DFT results

HSE06 gives RbKAlF5 in Pmmm, #47 a theoretical band gap of 8.48 eV. HSE06 predicts that Y3Ga3Zn2N2 in R-3m, #166 (on the lattice of Y3Sc3Zn2N2) has a theoretical band gap of 0.00 eV. HSE06 predicts that Hf2Ni2InSb in I-42d has a theoretical band gap of 0.45 eV. HSE06 predicts that K3Ca2UO6 in C2/m, #12 has a theoretical band gap of 4.03 eV.